DFT results

We ran DFT (r2SCAN) on rhombohedral Sr6HoSc(BO3)6 in R-3 and found that its spacing of the two lowest CBs is 0.00 eV, its hole effective mass is 8.5 m_e, its effective hole mass for density of states calculations is 16 m_e and its effective density of states at the valence band edge at 300 K is 1.6e+21 cm⁻³.